Calculated properties

crystal & symmetry & system & theory & result \\
\hline
MoSi2-type CuHf$_{2}$ (001) & - & terminated by a half-occupied layer of Cu, with Hf beneath & r2SCAN & displacement of surface copper atoms away from the middle of the slab -0.16 Å \\
K2Fe(SO4)F3 & Pbcn & (010) surface, ending in 2 O over S, 2 O, 2 K, F and 2 F & r2SCAN+U & displacement of surface oxygen atoms away from the middle of the slab -0.04 Å \\
CuO$_{8}$ScW$_{2}$ (010) & P$\bar{1}$ & terminated by a half-occupied layer of Cu, with O beneath & r2SCAN & displacement of surface copper atoms away from the middle of the slab -0.01 Å \\
AlCe$_{3}$S$_{7}$V (10$\bar{1}$0) & P6$_{3}$ & S-terminated, with S and Ce beneath & r2SCAN & displacement of surface sulfur atoms away from the middle of the slab -0.24 Å \\
ScNi2P2 & I4/mmm & (103) surface, ending in Ni over P & r2SCAN & displacement of surface nickel atoms away from the middle of the slab -0.38 Å \\
MnRh$_{2}$Zr (001) & P4/mmm & terminated by a half-occupied layer of Rh, with ZrMn beneath & r2SCAN & displacement of surface rhodium atoms away from the middle of the slab -0.36 Å \\
BaCoO$_{5}$Tm$_{2}$ (100) & Pnma & terminated by 2 O, with Tm beneath & r2SCAN+U & displacement of surface oxygen atoms away from the middle of the slab -0.12 Å \\
MgO$_{4}$W (22$\bar{1}$) & P2/c & terminated by 0.5 O (out of MgO4W), with MgWO3.5 (out of MgO4W) and MgO4W beneath & r2SCAN & displacement of surface oxygen atoms away from the middle of the slab 0.34 Å \\
Sr3GaP3 & Cmce & (201) surface, ending in Sr over P, P, Sr and Ga & r2SCAN+rVV10 & displacement of surface strontium atoms away from the middle of the slab -0.15 Å \\
Mn(PO4)F & P-1 & (100) surface, ending in half a plane of Mn over F & r2SCAN+U & displacement of surface manganese atoms away from the middle of the slab -0.66 Å \\
Pd$_{2}$Ta$_{3}$ (001) & I4/mmm & Pd-terminated, with Ta beneath & r2SCAN & displacement of surface palladium atoms away from the middle of the slab -0.03 Å \\
SrNiGe2 & Cmcm & (010) surface, ending in Ge over Sr & r2SCAN & displacement of surface germanium atoms away from the middle of the slab -0.36 Å \\
MoO$_{4}$Sn (100) & I4$_{1}$md & O-terminated, with SnMoO$_{2}$ beneath & r2SCAN & displacement of surface oxygen atoms away from the middle of the slab -0.02 Å \\
ClTe$_{2}$Tl$_{5}$ (110) & I4/mcm & terminated by a half-occupied layer of Tl$_{4}$Te$_{2}$, with 2 Tl beneath & r2SCAN+rVV10 & displacement of surface thallium atoms away from the middle of the slab -0.53 Å; displacement of surface tellurium atoms away from the middle of the slab -0.14 Å \\
IrSc$_{3}$Zn$_{2}$ (110) & Cmmm & terminated by a half-occupied layer of Sc, with Zn, Sc and Ir beneath & r2SCAN & displacement of surface scandium atoms away from the middle of the slab -0.37 Å \\
B$_{4}$S$_{7}$Sn (010) & Pmn2$_{1}$ & Sn-terminated, with B$_{2}$S$_{2}$ beneath & r2SCAN & displacement of surface tin atoms away from the middle of the slab -0.49 Å \\
Al$_{2}$FeMn (112) & I4/mmm & Al2FeMn-terminated, with Al2FeMn beneath & r2SCAN & displacement of surface iron atoms away from the middle of the slab -0.16 Å; displacement of surface manganese atoms away from the middle of the slab 0.04 Å; displacement of surface aluminum atoms away from the middle of the slab 0.13 Å \\
SSn$_{3}$Zr$_{5}$ (0001) & P6$_{3}$/mcm & terminated by a half-occupied layer of Zr$_{2}$S, with Zr$_{3}$Sn$_{3}$ beneath & r2SCAN & displacement of surface zirconium atoms away from the middle of the slab -0.24 Å; displacement of surface sulfur atoms away from the middle of the slab 0.03 Å \\
BaS$_{3}$ (001) & P2$_{1}$2$_{1}$2 & S-terminated, with S and BaS beneath & r2SCAN+rVV10 & displacement of surface sulfur atoms away from the middle of the slab -0.01 Å \\
beta-O$_{7}$V$_{2}$Zn$_{2}$ (110) & - & O-terminated, with O and Zn beneath & r2SCAN & displacement of surface oxygen atoms away from the middle of the slab 0.01 Å \\
FeZn$_{13}$ (100) & C2/m & Zn-terminated, with 2 Zn beneath & r2SCAN & displacement of surface zinc atoms away from the middle of the slab -0.32 Å \\
In$_{3}$Se$_{3}$Te (10$\bar{1}$4) & R$\bar{3}$ & Se-terminated, with In beneath & r2SCAN+rVV10 & displacement of surface selenium atoms away from the middle of the slab -0.17 Å \\
Ca$_{7}$N$_{9}$NbSi$_{2}$ (111) & P2$_{1}$/m & N-terminated, with 5 Ca beneath & r2SCAN & displacement of surface nitrogen atoms away from the middle of the slab -0.10 Å \\
CdI2-type HfSe$_{2}$ (0001) & - & Se-terminated, with Hf beneath & r2SCAN+rVV10 & displacement of surface selenium atoms away from the middle of the slab 0.01 Å \\
SSc$_{6}$Se$_{5}$ (131) & C2/m & Sc-terminated, with Sc$_{4}$Se$_{5}$S beneath & r2SCAN & displacement of surface scandium atoms away from the middle of the slab -0.48 Å \\
Cs9GaO4 & I4/mcm & (110) surface, ending in half a plane of Cs over Cs & r2SCAN+rVV10 & displacement of surface cesium atoms away from the middle of the slab 0.03 Å \\
C$_{6}$MoTi$_{5}$ (10$\bar{1}$) & C2/m & C6MoTi5-terminated, with C6MoTi5 beneath & r2SCAN & displacement of surface carbon atoms away from the middle of the slab 0.02 Å; displacement of surface titanium atoms away from the middle of the slab -0.09 Å; displacement of surface molybdenum atoms away from the middle of the slab -0.18 Å \\
Cu$_{3}$Pt (110) & Pm$\bar{3}$m & terminated by a half-occupied layer of PtCu, with 2 Cu beneath & r2SCAN & displacement of surface platinum atoms away from the middle of the slab -0.15 Å; displacement of surface copper atoms away from the middle of the slab -0.16 Å \\
rock-salt ScSb & Fm-3m & (110) surface, ending in half a plane of ScSb over ScSb & r2SCAN+rVV10 & displacement of surface scandium atoms away from the middle of the slab -0.31 Å; displacement of surface antimony atoms away from the middle of the slab 0.09 Å \\
BaNb2O3(PO4)2 & R-3c & (10-14) surface, ending in O over O, O and Nb & r2SCAN & displacement of surface oxygen atoms away from the middle of the slab -0.01 Å \\
AsNiS (210) & P2$_{1}$3 & terminated by 2 As, with 2 Ni beneath & r2SCAN & displacement of surface arsenic atoms away from the middle of the slab -0.08 Å \\
β-B$_{4}$BaO$_{7}$ (100) & - & terminated by 2 O, with 2 B beneath & r2SCAN & displacement of surface oxygen atoms away from the middle of the slab -0.15 Å \\